DFT results

[r2SCAN meta-GGA] ZnPt₉La₂ (Cmmm): spectral reflectance R(λ) at 450 nm = 56 %, spectral reflectance R(λ) at 550 nm = 61 %, spectral reflectance R(λ) at 633 nm = 61 %, spectral reflectance R(λ) at 650 nm = 61 %
[PBEsol+SOC] Bi₂Fe₂O₇ (C2/m) (remark: doubtful: the gap is so narrow that the bands may be crossed or inverted): calculated bandgap = 0.08 eV
[r²SCAN+rVV10] CuPd(110)/TiSi₂(010) (C54 type) interface (remark: this method failed its lab check): separation work = 3.51 J/m², work of adhesion (capped at twice the metal surface energy) = 3.51 J/m², wetting angle = 37 °
[PET-MAD-S 1.6 (machine-learned potential)] AgLi₂AsS₄ (I4̄2m): formation energy per atom = -0.71 eV per atom
[r2SCAN meta-GGA] Au₄Ag₄Ca (I4/mmm): mean net atomic charge of Ca from Bader analysis = 1.40 e, mean net atomic charge of Ag from Bader analysis = 0.10 e, mean net atomic charge of Au from Bader analysis = -0.45 e
[BEEF-vdW] Hf4CuZn3 (P4/mmm), (110) surface, 4.6 Å film: work function Φ = 4.11 eV
[r²SCAN with HSE06 band edges] rutile GeO2 (P42/mnm), Ga on Ge's site (remark: further charges may be stable): luminescence band width at 300 K for capture of an electron by the defect with charge 0 = 0.65 eV
[r2SCAN meta-GGA] La₂BaO₂ (P3m1): formation energy per atom = -2.29 eV per atom
[DFT (PBEsol)] Zn₅Au₂Co, film with its surfaces parallel to the (100) planes, about 8 Å thick (on the ordered crystal's own axes), with Ag for the outermost Au: net magnetization = 0.04 μB/atom
[r2SCAN meta-GGA] CaAlSiH (P3m1) (remark: signs depend on the cell's orientation): SHG tensor component d33 = 281 pm/V, SHG tensor component d31 = 48.5 pm/V, SHG tensor component d22 = 16.4 pm/V
[DFT (PBEsol)] Mn6InGaC2 (Fm-3m), +2% uniaxial strain along [001], other dimensions held: net magnetization = 0.83 μB/atom
[r2SCAN meta-GGA] ZrNF (P21/c): lattice thermal conductivity κ_a at 300 K from r2SCAN BTE calculations = 4.59 W/m·K, lattice thermal cond. κ_latt ∥ b (T = 300 K, r2SCAN, Boltzmann eq.) = 7.47 W/m·K, phonon thermal conductivity along the c axis at 300 K from r2SCAN Boltzmann transport calculations = 9.11 W/m·K, phonon mean free path at 50% cumulative lattice thermal conductivity at 300 K (BTE, r2SCAN) = 9.3 nm, lattice contribution to the thermal conductivity at 300 K (directional average, single isotope per element, r2SCAN + BTE) = 7.13 W/m·K, 4-phonon to total scattering rate ratio for heat-carrying modes (phonon BTE, r2SCAN, 300 K) = 6.9 %
[r2SCAN meta-GGA] Fe₃Dy₂Si₅ (P4/mnc): V/N = 14.5 A^3/atom
[r²SCAN+rVV10] KTlGeS3 (C2/m): electric field gradient V_zz at K = 1.38 ×10²¹ V/m², electric field gradient asymmetry η at the potassium nucleus = 0.35, magnitude of the K quadrupole coupling constant = 2.02 MHz, highest nuclear quadrupole resonance frequency of potassium = 1.03 MHz, electric field gradient V_zz at Tl = -9.40 ×10²¹ V/m², electric field gradient asymmetry η at the thallium nucleus = 0.14
[r²SCAN+rVV10 with HSE06 band edges] TiN(001)/Ti-terminated tetragonal perovskite-structured PbTiO₃(100) interface: n-type Schottky barrier height = 0.46 eV
[r²SCAN+rVV10] K3Sc2HfTe6 (C2/m): electric field gradient V_zz at Sc = -0.70 ×10²¹ V/m², electric field gradient asymmetry η at the scandium nucleus = 0.02, magnitude of the Sc quadrupole coupling constant = 3.72 MHz, highest nuclear quadrupole resonance frequency of scandium = 0.797 MHz, electric field gradient V_zz at Hf = -3.40 ×10²¹ V/m², electric field gradient asymmetry η at the hafnium nucleus = 0.04
[r²SCAN+rVV10] MnLuCsS₃ (Cmcm): magnitude of the Lu quadrupole coupling constant = 785 MHz, highest nuclear quadrupole resonance frequency of lutetium = 163 MHz, electric field gradient V_zz at Mn = -3.95 ×10²¹ V/m², electric field gradient asymmetry η at the manganese nucleus = 0.33, magnitude of the Mn quadrupole coupling constant = 31.5 MHz, highest nuclear quadrupole resonance frequency of manganese = 9.27 MHz
[r2SCAN meta-GGA] Co₄Mn₃V (I4/mmm) (remark: metallic, and in good metals electrons carry most of the heat): B/G = 1.54, longitudinal acoustic velocity = 6.48 km/s, speed of sound (transverse waves) = 3.82 km/s, Debye-averaged speed of sound = 4.24 km/s, θ_D = 553 K, theoretical minimum κ_L = 1.5 W/m·K
[r2SCAN meta-GGA] Ir₂Ca₂B (Immm), neutral Ir vacancy, Ir-rich: formation energy E_f = 1.59 eV
[r2SCAN meta-GGA] NiPd4Pt (C2/m): saturation magnetization = 0.38 T, degree of spin polarisation at the Fermi energy = -55 %
[HSE06 hybrid DFT] MnPdO₂ (R3̄m) (remark: doubtful: the run may have ended in a false, metastable or unconverged electronic or spin state): N(E) within ~0.2 eV of E_F = 0.281 states/eV per atom, spin polarization near E_F = 68.04 %
[r2SCAN meta-GGA] Ge₃Sn₂S₃Se₂ (R3m), at 2 GPa (remark: without LO-TO splitting): maximum zone-center phonon frequency (no LO-TO splitting) = 261 cm-1
[DFT (PBEsol)] Bi₂Au₂CaSr (P3m1), 1 + 1 superlattice: V/N = 26.8 A^3/atom
[r2SCAN meta-GGA] CrPd6Pt2 (P-1): Cr-site μ_spin magnitude (incl. SOC) = 3.16 Bohr magnetons
[r²SCAN shifted to the HSE06 gap] beta-Zn₃BO₇P: threshold energy for direct absorption of 1 per micrometer = 6.09 eV, calculated absorption onset relative to the band gap = 0.91 eV, threshold energy for direct absorption of 10 per micrometer = 7.14 eV, 589 nm absorption coefficient due to k-conserving transitions = 0.00 per μm, limiting efficiency of a 0.5-micrometre-thick solar cell based on the direct absorption spectrum = 0.0 %
[r2SCAN meta-GGA] InAl₅As₃Bi₃ (P3m1), on the lattice of InAl5As3Sb3 (remark: without LO-TO splitting): maximum zone-center phonon frequency (no LO-TO splitting) = 383 cm-1
[MACE-MPA-0 (machine-learned potential)] Co₆MnMo (P6̄m2): c44 = 83.19 GPa, isotropic Poisson ratio (VRH) = 0.267, v_L (polycrystal) = 5.847 km/s, polycrystalline transverse sound velocity = 3.297 km/s, elastic-constant Debye temperature T_D = 484.9 K
[r²SCAN+rVV10 with HSE06 band edges] Rb6InP3S14 (C2/c), S vacancy, site 8f at 0.04 0.48 0.13 (remark: From another starting structure this defect rearranged the whole cell, so a lower form exists, its energies are upper limits, and its levels may be wrong): spectral width of the emission at T = 300 K (h⁺ capture, initial q = -1) = 0.53 eV
[AM05] HgCd₃S₂Te₂ (112̄0) (P3m1), 6.5 Å film (remark: doubtful: it includes the strain energy of another functional's geometry): surface energy per unit area = 0.20 J/m²
[HSE06 hybrid DFT] HfNa₂SeO₆ (R3̄), on the lattice of Na2HfTeO6: min. optical phonon freq. at Γ (imag. as negative) = 49.82 cm-1
[r2SCAN meta-GGA] SrLa3O4Se3 (Amm2) (remark: has imaginary modes; without LO-TO splitting): maximum zone-center phonon frequency (no LO-TO splitting) = 516 cm-1
[r2SCAN meta-GGA] Zn₆CuY (R3̄m): shortest Cu–Zn bond length = 2.45 Å, d_NN(Zn–Zn) = 2.47 Å, shortest Y–Zn bond length = 2.99 Å